- iron arsenic sulfide (FeAsS) [#14], bromine atom occupying a sulfur lattice site (Br$_{\mathrm{S}}$): r²SCAN with HSE06 band edges number of unpaired spins in charge state +1 0.00, number of unpaired spins in charge state 0 1, number of unpaired spins in charge state -1 0.00